DFT results

| Crystal | Symmetry | Functional | Result |
|---|---|---|---|
| AlCr | #74 | v2-sregTM | density of states N(E) averaged over approximately E_F ± 0.4 eV 0.777 states/eV per atom |
| Be15HgS8Te8 | #5 | r²SCANh | formation energy per atom -0.74 eV/atom |
| La4N2Te3 | #62 | r²SCAN+rVV10 and r²SCAN | Froehlich coupling parameter of the electron polaron 1.43; electron polaron binding energy E_p 45 meV; conduction-band polaron mass 0.96 m_e; α_h 1.63; h⁺ polaron binding energy 52 meV; polaron effective mass m_p* (holes) 0.99 m_e |
| InRh2Sc | #123 | r2SCAN | single-crystal elastic constant C11 239 GPa; single-crystal elastic constant C12 116 GPa; single-crystal elastic constant C13 134 GPa; single-crystal elastic constant C33 229 GPa; single-crystal elastic constant C44 84.0 GPa; single-crystal elastic constant C66 96.7 GPa |